Computed values

We ran DFT-r2SCAN on RbCdScTe3 (R3m) and found that its ΔH$_{f}$ is -1.1 eV per atom.
We ran DFT-r2SCAN on tetragonal lead selenide (P4/nmm) and found that its ΔH$_{f}$ is -0.5 eV per atom. Measurements on PbSe (Fm-3m) find a formation enthalpy of -24.6 kcal/mol (298 K).
When tetragonal In$_{4}$Ga$_{2}$Sb$_{3}$As$_{3}$ (P$\bar{4}$m2) (1/1 superlattice) is calculated with SCAN (remark: doubtful: it includes the strain energy of another functional's geometry), the ΔH$_{f}$ is -0.2 eV per atom.
When trigonal thallium tungstate (P$\bar{3}$m1) is calculated with r2SCAN+rVV10, the ΔH$_{f}$ is -1.7 eV per atom. In the lab, Tl2WO4 (phase not stated) shows a formation enthalpy of -1159 kJ/mol (298 K).
When rhombohedral PbPo(BO$_{3}$)$_{2}$ (R$\bar{3}$) is calculated with DFT-r2SCAN, the ΔH$_{f}$ is -1.9 eV per atom.
When Mn3Ru3Si2P (P-62m) is calculated with DFT-r2SCAN, the ΔH$_{f}$ is -0.6 eV per atom.
We ran DFT-r2SCAN on YPtP (P-6m2) and found that its ΔH$_{f}$ is -1.5 eV per atom.
When Ba2NiRhN2 (Pmmm) is calculated with DFT-r2SCAN, the ΔH$_{f}$ is -0.6 eV per atom.
When orthorhombic Rb$_{2}$Ca$_{2}$W$_{3}$O$_{12}$ (P2$_{1}$2$_{1}$2$_{1}$) is calculated with DFT-r2SCAN, the ΔH$_{f}$ is -2.7 eV per atom.
We ran DFT-r2SCAN on LiPd5Be3Ga (P4/mmm) and found that its ΔH$_{f}$ is -0.6 eV per atom.
When orthorhombic ScB$_{2}$O$_{4}$F (Amm2) is calculated with DFT-r2SCAN, the ΔH$_{f}$ is -3.1 eV per atom.
We ran DFT-r2SCAN on cubic strontium hydride (Fm$\bar{3}$m) and found that its ΔH$_{f}$ is -0.6 eV per atom. Experimentally, SrH2 (α, PbCl2 type, Pnma) has a formation enthalpy of -177 kJ/mol (298 K).
When Hf2Ti2Cu3 (P6/mmm) is calculated with DFT-r2SCAN, the ΔH$_{f}$ is -0.1 eV per atom.
When hexagonal Au$_{2}$AgSn (P$\bar{6}$m2) is calculated with DFT-r2SCAN, the ΔH$_{f}$ is 0.0 eV per atom.
When tetragonal V$_{3}$Zn$_{2}$Ga$_{7}$ (P4/mmm) is calculated with DFT-r2SCAN, the ΔH$_{f}$ is -0.2 eV per atom.
We ran DFT-r2SCAN on orthorhombic AgZn (Pnma) and found that its ΔH$_{f}$ is 0.0 eV per atom. Measurements on AgZn (phase not stated) find a formation enthalpy of -14.2 kJ/mol (298 K).
When γ-Nb$_{4}$N$_{3}$ is calculated with DFT-r2SCAN, the ΔH$_{f}$ is -1.1 eV per atom.
When tetragonal tin dioxide (I4/m) is calculated with DFT-r2SCAN (remark: doubtful: it includes the strain energy of another functional's geometry), the ΔH$_{f}$ is -1.8 eV per atom. Measurements on SnO2 (cassiterite, P42/mnm) find a formation enthalpy of -580.8 kJ/mol, or -2.007 eV/atom (298.15 K).
When BaSm2CoO5 (Immm) is calculated with DFT-PBE, the ΔH$_{f}$ is -2.6 eV per atom.
When TlBiTe2 (R-3m) is calculated with r2SCAN+rVV10, the ΔH$_{f}$ is -0.3 eV per atom.
When LaSeBr (Pca21) is calculated with r2SCAN+rVV10, the ΔH$_{f}$ is -2.3 eV per atom.
When PaRhP (P63/mmc) is calculated with DFT-r2SCAN, the ΔH$_{f}$ is -1.2 eV per atom.
When monoclinic samarium tantalate (P2/c) is calculated with DFT-r2SCAN, the ΔH$_{f}$ is -3.5 eV per atom.
When monoclinic Cs$_{2}$NiI$_{4}$ (P2$_{1}$/m) is calculated with r2SCAN+rVV10, the ΔH$_{f}$ is -1.1 eV per atom.